compound	space group	functional	result
K2NaNiF6	I4/mmm	r2SCAN+U shifted to the HSE06 gap	static refractive index n(0) 1.50; high-frequency relative permittivity 2.26; n at 589 nm 1.53; Δn(λ → ∞) 0.058; birefringence Δn at 589 nm 0.064; V<sub>d</sub> 26
V3O5F3	Cc	r2SCAN+U shifted to the HSE06 gap	static refractive index n(0) 2.22; high-frequency relative permittivity 4.94; n at 589 nm 2.41; Δn(λ → ∞) 0.241; birefringence Δn at 589 nm 0.369; energy at which direct absorption first reaches 1 per micrometre 2.44 eV
MgCdTe2	R3m	r2SCAN+rVV10 shifted to the HSE06 gap	static refractive index n(0) 2.46; high-frequency relative permittivity 6.05; n at 589 nm 2.72; Δn(λ → ∞) 0.007; birefringence Δn at 589 nm 0.048; energy at which direct absorption first reaches 1 per micrometre 2.26 eV
LaSiBO<sub>5</sub>	No. 144	r2SCAN shifted to the HSE06 gap	static refractive index n(0) 1.73; high-frequency relative permittivity 2.98; n at 589 nm 1.74; Δn(λ → ∞) 0.010; birefringence Δn at 589 nm 0.011; V<sub>d</sub> 76